DFT results

| Formula | Symmetry | measured | Functional | Remark | E_f [eV atom⁻¹] |
|---|---|---|---|---|---|
| Sr2Pd | Pnma | - | r2SCAN | - | -0.41 |
| Hf2MnCd2 | I4/mmm | - | r2SCAN | - | -0.06 |
| orthorhombic Sr6MgIn5 | No. 71 | - | r2SCAN | - | -0.47 |
| monoclinic Fe4Pd5Pt2 | No. 12 | - | r2SCAN | - | -0.19 |
| trigonal BiNi2Se3 | No. 164 | - | r2SCAN | - | -0.30 |
| monoclinic Ba2Au2In | No. 15 | - | r2SCAN | - | -0.73 |
| rhombohedral YMnNi2 | No. 166 | - | r2SCAN | - | -0.29 |
| X2-erbium oxyorthosilicate | - | - | r2SCAN | - | -3.71 |
| orthorhombic (H3O)SO3F | No. 62 | - | r²SCAN+rVV10 | - | -1.35 |
| rhombohedral RbInS2 | No. 166 | - | r2SCAN | - | -1.10 |
| cubic molybdenum(IV) oxide (MoO2) | No. 205 | MoO2 (monoclinic, P21/c): formation enthalpy -590 kJ/mol (298 K) | BLYP | doubtful: it includes the strain energy of another functional's geometry | -1.85 |
| Pb2MgZnTe4 | Pm | - | LDA | doubtful: it includes the strain energy of another functional's geometry | -0.31 |
| monoclinic Ag2BiGeO5 | No. 14 | - | r²SCAN+rVV10 | - | -1.02 |
| BaCa3S4 | Cmmm | - | MS-PBEl | - | -2.16 |
| monoclinic TlAlS2 | No. 15 | - | HSE06 | doubtful: it relaxed to a cell whose proportions differ from the given one's by over 8% | -0.98 |
| tetragonal Sr2MnRhO6 | No. 87 | - | r²SCAN+U | - | -2.20 |
| CaB2C2 | I4/mcm | - | r²SCAN+rVV10 | - | -0.44 |
| tetragonal Pb4SSe2Te | No. 119 | - | WC | doubtful: it includes the strain energy of another functional's geometry | -0.45 |
| cubic Co3Pt | No. 221 | - | r2SCAN | - | -0.08 |
| orthorhombic Ni2In2Ga | No. 71 | - | r2SCAN | - | -0.22 |
| tetragonal Pt4B | No. 129 | - | r2SCAN | - | -0.13 |
| orthorhombic sodium monouranate (Na2UO4) | No. 55 | formation enthalpy -2.8091 eV/atom (α, 298.15 K, solution calorimetry) | r²SCAN+rVV10 | - | -2.83 |
| tetragonal CaAg4Al8Si | No. 99 | - | r2SCAN | - | -0.13 |
| cubic praseodymium hexaboride (PrB6) | No. 221 | - | optB88-vdW | - | -0.50 |
| orthorhombic TaGa2O4 | No. 74 | - | HSE06 | doubtful: it includes the strain energy of another functional's geometry | -1.71 |
| triclinic C14H14Fe2O8Se | No. 2 | - | r²SCAN+rVV10 | - | -0.40 |
| CaV4O9 | P4/n | - | r²SCAN+U | - | -2.66 |
| triclinic NaHgBr3 | No. 2 | - | r²SCAN+rVV10 | - | -1.01 |
| YAu2ZnAl | I-4m2 | - | r2SCAN | - | -0.67 |
| monoclinic Nb2WSi3Ge3 | No. 5 | - | r²SCAN+SOC | - | -0.26 |
| tetragonal Fe2Ir6Zn | No. 136 | - | r2SCAN | - | -0.07 |
| rhombohedral WRuCoAl9 | No. 146 | - | LDA | doubtful: it includes the strain energy of another functional's geometry | -0.25 |